Computed values

r2SCAN gives Al<sub>2</sub>SiS in I-42d a computed bandgap of 1.42 eV.
HSE06 predicts that Ba2HoRuO6 in Fm-3m (remark: 4f levels left out) has a computed bandgap of 2.19 eV.
RS-DDH predicts that Mg2Zn3Te5 in Imm2 has a computed bandgap of 2.61 eV.
HSE06 gives K<sub>2</sub>LaYO<sub>4</sub> in P2/m a computed bandgap of 5.08 eV.